Simulation summary

TaMo (Pm-3m) by PET-OMAD-S (machine-learned potential) → conventional cell volume 32.61 Å³, number of formula units Z 1
Ga2SSi (R3m) by DFT (r2SCAN) → unit cell volume (hexagonal axes, Z = 3) 262.2 Å³, volume per atom 21.85 Å³